Calculated properties

Within r2SCAN and r2SCAN+rVV10, CdZnTeSe (R3m, no. 160) is found to have a highest polar longitudinal frequency of 212 cm-1.
BaVO3Cl (Pnma, no. 62) was studied in DFT (r2SCAN), where its highest polar longitudinal frequency equals 1013 cm-1.